First-principles data

When N2 Sm1 U1 (space group P4/mmm, No. 123) is calculated with r2SCAN (remark: 4f moments left out), the magnetic moment is 0.0 Bohr magnetons per atom.

We ran r2SCAN+rVV10 on amorphous Ge44Se35Te21 (remark: a learned potential made the glass) and found that its vibrational specific heat (harmonic, T = 100 K) is 0.212 kJ/(kg K), its vibrational specific heat (harmonic, T = 150 K) is 0.247 kJ/(kg K), its vibrational specific heat (harmonic, T = 200 K) is 0.263 kJ/(kg K), its vibrational specific heat (harmonic, T = 250 K) is 0.272 kJ/(kg K), its vibrational specific heat (harmonic, T = 300 K) is 0.277 kJ/(kg K) and its vibrational specific heat (harmonic, T = 400 K) is 0.282 kJ/(kg K).